First-principles data

Q: What does r2SCAN give for Ni₂V₂CaBaSb₄ (C222)?
A: The density of states within about 0.4 eV of the Fermi level is 0.561 states/eV per atom, the spin polarisation near the Fermi level is 17.78 %, the highest zone-centre vibration of the computed cell is 271.3 cm⁻¹, the largest spin moment on one atom is 2.069 μB and the energy of mixing from BaVNiSb2 and CaVNiSb2 in the I-4m2 structure is 19.69 meV/atom.

Q: What does PET-OMat-S (machine-learned potential) give for CoNb₄ (Fmmm)?
A: The formation energy is 0.01 eV per atom.